Simulation summary

r2SCAN+rVV10 predicts that Cr2PtO8 in C2/m has an in-plane electron mass of 0.91 m_0, an electron DOS effective mass of 2.3 m_0, an effective density of states for electrons at T = 300 K of 8.5e+19 cm^-3, an energy separation to the next conduction band of 0.57 eV, an effective mass of holes of 2.2 m_0 and an in-plane hole mass of 1.9 m_0.
r2SCAN+U+rVV10 predicts that CrScO2Cl2 in Pmm2 has an in-plane electron mass of 1.7 m_0, an electron DOS effective mass of 2.5 m_0, an effective density of states for electrons at T = 300 K of 9.8e+19 cm^-3, a gap to the next-higher conduction band in the same spin channel of 0.23 eV, an energy separation to the opposite-spin conduction band minimum of 0.98 eV and an effective mass of holes of 1.4 m_0.
r2SCAN+rVV10 predicts that RhTeAt in C2/m has an in-plane electron mass of 0.21 m_0, an electron DOS effective mass of 0.51 m_0, an effective density of states for electrons at T = 300 K of 9.1e+18 cm^-3, an energy separation to the next conduction band of 0.38 eV, an effective mass of holes of 0.97 m_0 and an in-plane hole mass of 1.4 m_0.
r2SCAN+rVV10 predicts that LiI·H2O in Pmma has an in-plane electron mass of 0.57 m_0, an electron DOS effective mass of 0.50 m_0, an effective density of states for electrons at T = 300 K of 8.8e+18 cm^-3, an energy separation to the next conduction band of 0.08 eV, an effective mass of holes of 0.90 m_0 and an in-plane hole mass of 1.0 m_0.
r2SCAN+rVV10 predicts that DyPoBr in Pmmn has an in-plane electron mass of 0.60 m_0, an electron DOS effective mass of 1.4 m_0, an effective density of states for electrons at T = 300 K of 4e+19 cm^-3, an energy separation to the next conduction band of 0.00 eV, an effective mass of holes of 0.40 m_0 and an in-plane hole mass of 0.27 m_0.
r2SCAN+rVV10 gives CoC4N2H4Cl2 in Cmmm an in-plane electron mass of 1.9 m_0, an electron DOS effective mass of 1.6 m_0, an effective density of states for electrons at T = 300 K of 5.2e+19 cm^-3, a gap to the next-higher conduction band in the same spin channel of 0.06 eV, an effective mass of holes of 19 m_0 and an in-plane hole mass of 14 m_0.
r2SCAN+rVV10 predicts that PdAsS in Pbcn has an in-plane electron mass of 1.4 m_0, an electron DOS effective mass of 2.7 m_0, an effective density of states for electrons at T = 300 K of 1.1e+20 cm^-3, an energy separation to the next conduction band of 0.00 eV, an effective mass of holes of 1.5 m_0 and an in-plane hole mass of 2.2 m_0.
r2SCAN+U+rVV10 gives Re2MnO8 in C2/m an in-plane electron mass of 2.2 m_0, an electron DOS effective mass of 3.4 m_0, an effective density of states for electrons at T = 300 K of 1.6e+20 cm^-3, a gap to the next-higher conduction band in the same spin channel of 0.04 eV, an effective mass of holes of 4.9 m_0 and an in-plane hole mass of 3.6 m_0.
r2SCAN+rVV10 gives alpha-ZrNCl an in-plane electron mass of 0.38 m_0, an electron DOS effective mass of 1.6 m_0, an effective density of states for electrons at T = 300 K of 4.9e+19 cm^-3, an energy separation to the next conduction band of 1.05 eV, an effective mass of holes of 0.76 m_0 and an in-plane hole mass of 0.51 m_0.
r2SCAN+rVV10 gives ReTl2Br2F4 in C2/m an in-plane electron mass of 12 m_0, an electron DOS effective mass of 6.8 m_0, an effective density of states for electrons at T = 300 K of 4.5e+20 cm^-3, a gap to the next-higher conduction band in the same spin channel of 0.00 eV, an effective mass of holes of 33 m_0 and an in-plane hole mass of 23 m_0.
r2SCAN+rVV10 gives LiBrO3 in P21 an in-plane electron mass of 4.7 m_0, an electron DOS effective mass of 13 m_0, an effective density of states for electrons at T = 300 K of 1.2e+21 cm^-3, an energy separation to the next conduction band of 0.00 eV, an effective mass of holes of 3.4 m_0 and an in-plane hole mass of 3.5 m_0.
r2SCAN+rVV10 predicts that MnSbSe2I in C2/m has an in-plane electron mass of 0.32 m_0, an electron DOS effective mass of 1.2 m_0, an effective density of states for electrons at T = 300 K of 3.4e+19 cm^-3, a gap to the next-higher conduction band in the same spin channel of 0.40 eV, an effective mass of holes of 0.95 m_0 and an in-plane hole mass of 1.1 m_0.
r2SCAN+U+rVV10 gives FeOF in Pmmn an in-plane electron mass of 3.3 m_0, an electron DOS effective mass of 10 m_0, an effective density of states for electrons at T = 300 K of 8.1e+20 cm^-3, a gap to the next-higher conduction band in the same spin channel of 0.04 eV, an effective mass of holes of 3.6 m_0 and an in-plane hole mass of 2.8 m_0.
r2SCAN+rVV10 gives C12H9GdN2O8 in Cc an in-plane electron mass of 2.9 m_0, an electron DOS effective mass of 4.9 m_0, an effective density of states for electrons at T = 300 K of 2.8e+20 cm^-3, a gap to the next-higher conduction band in the same spin channel of 0.11 eV, an energy separation to the opposite-spin conduction band minimum of 0.01 eV and an effective mass of holes of 6.3 m_0.
r2SCAN+U+rVV10 gives RhMn2I6 in C2/m an in-plane electron mass of 4.0 m_0, an electron DOS effective mass of 6.7 m_0, an effective density of states for electrons at T = 300 K of 4.3e+20 cm^-3, a gap to the next-higher conduction band in the same spin channel of 0.37 eV, an effective mass of holes of 1.2 m_0 and an in-plane hole mass of 0.79 m_0.
r2SCAN+rVV10 gives InTeO3Br in P21/c an in-plane electron mass of 1.2 m_0, an electron DOS effective mass of 1.9 m_0, an effective density of states for electrons at T = 300 K of 6.5e+19 cm^-3, an energy separation to the next conduction band of 0.00 eV, an effective mass of holes of 3.5 m_0 and an in-plane hole mass of 2.6 m_0.
r2SCAN+U+rVV10 gives Fe3O16P2 in P-1 an in-plane electron mass of 9.5 m_0, an electron DOS effective mass of 8.9 m_0, an effective density of states for electrons at T = 300 K of 6.6e+20 cm^-3, a gap to the next-higher conduction band in the same spin channel of 0.03 eV, an effective mass of holes of 33 m_0 and an in-plane hole mass of 22 m_0.
r2SCAN+U+rVV10 gives PaCrCl6 in C2/m an in-plane electron mass of 2.1 m_0, an electron DOS effective mass of 5.9 m_0, an effective density of states for electrons at T = 300 K of 3.6e+20 cm^-3, a gap to the next-higher conduction band in the same spin channel of 0.47 eV, an energy separation to the opposite-spin conduction band minimum of 0.85 eV and an effective hole mass for density of states calculations of 21 m_0.